When rhombohedral SiBO3 (R3, #146) is calculated with r2SCAN, static, by perturbation theory, the maximum static SHG coefficient for parallel polarizations is 1.45 pm/V and the powder-averaged static SHG coefficient is 1.00 pm/V.